Simulation summary

At the anisotropic Eliashberg theory in PBEsol, with spin-orbit coupling level, BaPb [Cmcm] shows a superconducting critical temperature from the anisotropic Eliashberg equations with spin-orbit interaction of 0.0 K.